AuBaGe [Fmm2] by r2SCAN -> conventional cell volume (48 atoms) 1353 Å³